Crystal; Symmetry; Theory; Remark; Result
TmSm2Co2Al9; Immm; DFT (PBE); -; "unit cell volume 509.6 Å³; number of atoms in the cell 28; volume per atom 18.20 Å³"
AgAuGa₂Se₄; P2/m; r2SCAN+D3(BJ)+SOC; -; "unit cell volume 230.3 Å³; number of formula units Z 1; volume per atom 28.78 Å³"
laitakarite (Bi₄Se₃); -; DFT (r2SCAN); -; unit cell volume (hexagonal axes, Z = 3) 666.3 Å³
HfZrTi₂Pd₄Cu₄Zn₄; I4̄2m; DFT (r2SCAN); -; "unit cell volume (32 atoms) 472.7 Å³; volume per atom 14.77 Å³"
ScHf₃Ti₂; P6̄2m; MACE-MPA-0 (machine-learned potential); -; "unit cell volume (Z = 1) 124.1 Å³; volume per atom 20.68 Å³"
FeZn₅; R32; N12; not the ground state; unit cell volume (hexagonal axes, Z = 3) 238.0 Å³
Sc₃Zn₄Si₂; P6̄2m; HSE12s; -; "unit cell volume 151.3 Å³; number of atoms in the cell 9; volume per atom 16.81 Å³"
CrPC; R-3m; rev-vdW-DF2; -; "unit cell volume (hexagonal axes, 18 atoms) 195.9 Å³; volume per atom 10.89 Å³"
MgIn₂As₂; P6₃/mmc; hybrid DFT (HSE06); -; "unit cell volume 248.3 Å³; number of atoms in the cell 10"
LaTaN2O; P21/m; hybrid DFT (HSE06); -; "unit cell volume 174.9 Å³; number of formula units Z 2"
CsKAgSb; Ama2; hybrid DFT (HSE06); -; "unit cell volume 631.9 Å³; number of formula units Z 4; volume per atom 39.49 Å³"
MgSnBi₂; R3m; DFT (PBE); -; unit cell volume (hexagonal axes, Z = 3) 458.0 Å³
LiPtSb; F-43m; DFT (PBEsol); -; "unit cell volume 228.2 Å³; number of formula units Z 4"
Mg2MnHf3Ir6; Immm; HSEsol; -; "unit cell volume 373.5 Å³; number of formula units Z 2"
YSnVS₅; C2/m; r2SCAN+rVV10; -; "unit cell volume 649.0 Å³; number of atoms in the cell 32; volume per atom 20.28 Å³"
ZnCdW2O6; R32; DFT (PBEsol); -; "unit cell volume (hexagonal axes) 331.9 Å³; number of formula units Z 3; volume per atom 11.06 Å³"
Bi2TeI; R-3m; r2SCAN+D3(BJ); -; unit cell volume (hexagonal axes, Z = 6) 918.8 Å³
AlB2-type ZrB₂; P6/mmm; rev-vdW-DF2; -; "unit cell volume 30.90 Å³; number of atoms in the cell 3; volume per atom 10.30 Å³"
Sn2Ge7Si3; P3m1; hybrid DFT (HSE06); -; unit cell volume (12 atoms) 288.2 Å³
Pt₄Pd₃Al; I4/mmm; r2SCAN+D3(BJ)-ATM+SOC; -; "unit cell volume 235.6 Å³; number of atoms in the cell 16"
MoSe2; P63mc; optB88-vdW; -; "unit cell volume 124.0 Å³; number of formula units Z 2; volume per atom 20.67 Å³"
LiSc2NbO6; R3; DFT (PBEsol); -; unit cell volume (hexagonal axes, Z = 3) 342.2 Å³
ZrTi₂GeO₈; I4̄; AM05; -; "unit cell volume 239.6 Å³; number of formula units Z 2"
LiBeVO₄; R3; DFT (r2SCAN); -; "unit cell volume (hexagonal axes) 1378 Å³; number of atoms in the cell 126; volume per atom 10.94 Å³"